First-principles data

With DFT (PBE), we obtain for Cs3AsO4 (Pmmn, No. 59) a volume of the unit cell of 394.6 Å³ and a number of formula units Z of 2. Calculations on Rb2AuBr (R-3m, No. 166) with SevenNet-0+D3(BJ) (machine-learned potential) (remark: doubtful: it relaxed to a cell whose proportions differ from the given one's by over 8%) yield a volume of the unit cell (hexagonal axes, 12 atoms) of 495.3 Å³ and a volume per atom of 41.28 Å³. Calculations on LiHf3NiPt2AlSn2 (Imm2, No. 44) with DFT (PBEsol) yield a unit cell volume (20 atoms) of 360.2 Å³ and a volume per atom of 18.01 Å³. With r2SCAN+rVV10, we obtain for ScTiN2 (R-3m) a cell volume V (hexagonal axes) of 122.9 Å³ and a number of formula units Z of 3. Calculations on LaNi3B (Imma) with DFT (PBE) yield a unit cell volume of 290.2 Å³ and a number of formula units Z of 4. Calculations on HfZrTiSiO8 (I-4m2, No. 119) with MACE-MPA-0+D3(BJ) (machine-learned potential) yield a unit cell volume of 281.5 Å³ and a number of formula units Z of 2. Calculations on Zr3P2Te (P63/mmc, No. 194) with DFT (r2SCAN) yield a volume of the unit cell of 245.4 Å³ and a number of formula units Z of 2. With DFT (LDA), we obtain for Al2Se5 (I4/m, No. 87) a conventional cell volume (14 atoms) of 319.3 Å³ and a volume per atom of 22.81 Å³. Calculations on SrRh2B2N (I4/mmm, No. 139) with DFT (r2SCAN) yield a cell volume V (Z = 2) of 150.6 Å³. Calculations on Rb3YIrO6 (R-3c) with DFT (r2SCAN) yield a unit cell volume (hexagonal axes, 66 atoms) of 1178 Å³ and a volume per atom of 17.85 Å³. Calculations on Pb4CdTe5 (I4/m, No. 87) with BEEF-vdW yield a conventional cell volume (20 atoms) of 704.2 Å³. Calculations on Ag2InO4 (I41/a) with DFT (PBEsol) yield a cell volume V of 332.3 Å³, a number of atoms in the cell of 28 and a volume per atom of 11.87 Å³. With DFT (PBEsol), we obtain for InAlSb2 (R3m, No. 160) a unit cell volume (hexagonal axes) of 379.9 Å³ and a number of formula units Z of 3. Calculations on PdAu (R-3m, No. 166) with PET-MAD-S 1.6 (machine-learned potential) yield a cell volume V (hexagonal axes) of 97.80 Å³ and a number of atoms in the cell of 6. Calculations on In2Ga2BN5 (R3m) with DFT (r2SCAN) yield a conventional cell volume (hexagonal axes) of 358.3 Å³ and a number of atoms in the cell of 30. With r2SCAN+rVV10, we obtain for Sr2ScO3Cl (P4/nmm, No. 129) a unit-cell volume of 231.8 Å³ and a number of atoms in the cell of 14.